Compound; Symmetry; Case; Functional; Remark; Result
intermetallic NiAu; P4/nmm, tetragonal; at a pressure of 6 GPa; DFT-LDA; -; "density of states within about 0.2 eV of the Fermi level 1.127 states/eV per atom; mean Fermi velocity 2.217 10⁵ m/s; spin polarisation near the Fermi level -55.33 %; largest spin moment on one atom 0.414 μB"
Sr₂B₅O₉(OH)·H₂O; P1, triclinic; Li replacing Sr (Li_Sr), Wyckoff site 1a, x = 0.0, y = 0.81, z = 0.48; r²SCAN with HSE06 band edges; further charges may be stable; "zero phonon line (electron capture at charge 0) 4.70 eV; relaxation energy (electron capture at charge 0) 1.81 eV; mean phonon energy (electron capture at charge 0) 126 meV; classical barrier to nonradiative capture (electron capture at charge 0) 1.16 eV; emission peak if radiative (electron capture at charge 0) 2.89 eV; emission width at 300 K (electron capture at charge 0) 1.13 eV"
strontium lanthanum silicide (SrLaSi₂); Cmcm, orthorhombic; -; r2SCAN meta-GGA; -; volume 27 Å³/atom
Au3Cu; Pm-3m; Sc substituting for Au, 1 in 24; HSE06 hybrid DFT; -; density of states within about 0.4 eV of the Fermi level 0.266 states/eV per atom
platinum gold oxide (PtAu₂O₅); P2/m, monoclinic; -; r2SCAN meta-GGA; the magnetic order is undecided; net magnetic moment 0.1 μB/atom
barium gold gallium silicide (BaAu₂GaSi); Cmme, orthorhombic; -; DFT (PBEsol); -; density of states within about 0.4 eV of the Fermi level 0.498 states/eV per atom
calcium manganese nitride (Ca₂MnN₃); C2/c, monoclinic; at 600 kelvin; r2SCAN meta-GGA; -; "lattice thermal conductivity within one 100 nm grain (a) 1.4 W/(m K); lattice thermal conductivity within one 100 nm grain (b) 1.4 W/(m K); lattice thermal conductivity within one 100 nm grain (c) 1.5 W/(m K)"
LiYCu2P2; P-3m1; (10-10) surface, 13.6 Å film; r²SCAN+rVV10; -; density of states within about 0.2 eV of the Fermi level 0.091 states/eV per atom
TiSbS₄; P2/m, monoclinic; -; r²SCAN+rVV10; -; "mean Bader basin volume (Ti) 9.0 Å³; mean Bader basin volume (Sb) 16.1 Å³; mean Bader basin volume (S) 26.3 Å³"
monazite-type LaAsO4; P21/c; holes; HSE06+SOC; -; "highest power factor over relaxation time (300 K) 6.2 ×10¹⁰ W/(m K² s); highest power factor over relaxation time (600 K) 10 ×10¹⁰ W/(m K² s); highest power factor over relaxation time (900 K) 13 ×10¹⁰ W/(m K² s)"
Y2Mg3Ru2; C2/m; -; r2SCAN meta-GGA; -; "nearest neighbours (Ru–Ru) 2.39 Å; nearest neighbours (Mg–Ru) 2.71 Å; nearest neighbours (Y–Ru) 2.96 Å"
ordered RbMg₀.₅Cd₀.₅Cl₃; R3̄m, rhombohedral; -; r²SCAN+rVV10; -; formation energy -2.0 eV/atom
intermetallic ZnIn₂; Fm3̄m, cubic; -; r2SCAN meta-GGA; -; states at the Fermi level 0.35 per eV per atom
Al₄CO₄; Cmc2₁, orthorhombic; biaxial ε_∥ = -1%, (001) plane; r2SCAN meta-GGA; -; mean electron effective mass 0.40 m_e
EuSi(PO₄)₂; C2/m, monoclinic; -; r²SCAN shifted to the HSE06 gap; -; "refractive index at 589 nm (at 3° from a) 1.65; refractive index at 589 nm (along b) 1.65; refractive index at 589 nm (nearly perpendicular to the ab plane) 1.67"
Ca3Pd7Ge4; C2/m; -; r2SCAN meta-GGA; -; "states at the Fermi level per eV per atom of its element (Ca 3d) 0.30; states at the Fermi level per eV per atom of its element (Pd 4d) 0.27; states at the Fermi level per eV per atom of its element (Ge 4s) 0.043; states at the Fermi level per eV per atom of its element (Ge 4p) 0.66"